Calculated properties

C₁₃H₁₆Ru (P1̄) by r²SCAN+D3(BJ) => cell volume (60 atoms) 497.6 Å³
PbCdSSe (R3m) by DFT-PBE => cell volume (hexagonal axes) 301.1 Å³, number of atoms in the cell 12
CoCu (Pm-3m) by TM => cell volume 21.82 Å³, number of atoms in the cell 2, volume per atom 10.91 Å³
IrCoSi2 (P21) by MACE-MPA-0 (machine-learned potential) => cell volume 96.91 Å³, number of atoms in the cell 8, volume per atom 12.11 Å³
MgPb₃TeS₂Se (P1) by DFT-r2SCAN => cell volume 444.0 Å³, number of atoms in the cell 16
HfTiO₄ (P4̄m2) by DFT-PBE => cell volume 64.43 Å³, number of atoms in the cell 6
LaMnHfO5 (P21) by r²SCAN+U => cell volume 424.3 Å³, number of formula units Z 4
TiNb7N8 (P2/m) by WC => cell volume 168.1 Å³, number of formula units Z 1
Pt₄GeSi₃ (Pm) by DFT-PBE => cell volume (8 atoms) 127.0 Å³, volume per atom 15.88 Å³
BaSrScNbO6 (R3) by DFT-HSE06 => cell volume (hexagonal axes, Z = 3) 405.2 Å³
Cu₂ZnTiS₄ (P4̄2m) by DFT-r2SCAN => cell volume (Z = 1) 151.9 Å³
Sn₂PbCdTe₄ (Cmmm) by DFT-PBEsol => cell volume 485.2 Å³, number of atoms in the cell 16, volume per atom 30.32 Å³
P₄Se₃S₃ (P2₁) by rev-vdW-DF2 (remark: doubtful: it relaxed to a cell whose proportions differ from the given one's by over 8%) => cell volume 463.3 Å³, number of formula units Z 2
Ge3Sc2Se3Te3 (C2/m) by DFT-r2SCAN => cell volume 570.8 Å³, number of formula units Z 2, volume per atom 25.95 Å³
Al₂Ge₂Se₂S₃ (P3m1) by DFT (LDA) => cell volume (9 atoms) 172.9 Å³, volume per atom 19.21 Å³
LiTi₆C₅O₂ (R3̄m) by DFT-r2SCAN => cell volume (hexagonal axes) 414.5 Å³, number of formula units Z 3, volume per atom 9.870 Å³